At the PBE level, CsNaO (cesium sodium oxide) (space group No. 129) shows a density of 3.89 g/cm³, an energy above competing phases of 35 meV/atom and a cohesive energy of 2.69 eV/atom.

At the r2SCAN+U level, K2MgCrF6 (potassium magnesium chromium fluoride) (space group No. 131) shows a volume of 13.6 Å³ per atom.

At the PBEsol level, Re51Sn (space group P-6) shows a net magnetic moment of 0.00 μB per atom.

According to r2SCAN, Li2(BF4)F (space group No. 2) has a volume of 10.4 Å³ per atom.